Computed values

Crystal	Space group	Method	BSE absorption cross-section at the first Be K-edge peak [Mb]
Al2BeS4	I-42m	the Bethe-Salpeter equation for an X-ray absorption spectrum (on r2SCAN's bands)	8.90